First-principles data

Task: estimate the DFT-r2SCAN result for tetragonal ordered AlAs0.5P0.5 [No. 122].
Answer: electron effective mass m* 0.34 m_0

Task: estimate the DFT-PBEsol result for triclinic ZnInGaSe3Te [No. 1] (+2.4% uniaxial strain along [100]).
Answer: electron effective mass m* 0.12 m_0

Q: What does MGGAC give for hexagonal CsLiS [No. 187]?
A: The electron effective mass m* is 0.42 m_0.

Task: estimate the DFT-r2SCAN result for monoclinic Na2CaPaS4 [No. 10].
Answer: electron effective mass m* 3.90 m_0

Q: What does DFT-r2SCAN give for tetragonal Cs2Rb2OIBr [No. 107]?
A: The electron effective mass m* is 0.38 m_0.

Q: What does DFT-PBEsol give for rhombohedral NaRb2Ag3BiSb [No. 160]?
A: The electron effective mass m* is 0.25 m_0.

Task: estimate the DFT-r2SCAN result for Rb2Zn3(P2O7)2 [P21].
Answer: electron effective mass m* 0.52 m_0

Q: What does DFT (LDA) give for orthorhombic Hf2TiSiO8 [No. 35] (remark: doubtful)?
A: The electron effective mass m* is 1.30 m_0.

Task: estimate the DFT-r2SCAN result for MgCdZn4Te6 [Pmm2].
Answer: electron effective mass m* 0.12 m_0

Q: What does DFT-r2SCAN give for cubic Ca2ScTaO6 [No. 225]?
A: The electron effective mass m* is 0.56 m_0.

Task: estimate the DFT-HSE06 result for cubic PbMgYTaO6 [No. 216].
Answer: electron effective mass m* 0.77 m_0

Task: estimate the DFT-r2SCAN result for rhombohedral ordered Mg0.5Zn0.5O [No. 166].
Answer: electron effective mass m* 0.48 m_0

Task: estimate the HSE06+D3 result for urea (CH4N2O) (at 3 GPa).
Answer: electron effective mass m* 0.78 m_0

Q: What does r2SCAN+U give for trigonal CoCrO4H2 [No. 164]?
A: The electron effective mass m* is 3.30 m_0.

Task: estimate the r2SCAN+rVV10 result for FrAmCl6 [R-3m].
Answer: electron effective mass m* 2.70 m_0

Q: What does DFT-r2SCAN give for orthorhombic Ho3GaO6 [No. 36]?
A: The electron effective mass m* is 0.46 m_0.